Q: What does phonons alone in r2SCAN, at 300 K give for BaNi2Ge (space group Pmmn)?
A: The mean free path of electrons at 300 K in r2SCAN, with any correction for spin-orbit coupling is 10.6 nm and the phonon-limited resistivity at 300 K is 19.66 μΩ cm.

Task: estimate the PET-OMAD-S (machine-learned potential) result for Sc3Se2S2 (space group C2/m) (remark: without LO-TO splitting).
Answer: highest zone-center phonon 315 cm⁻¹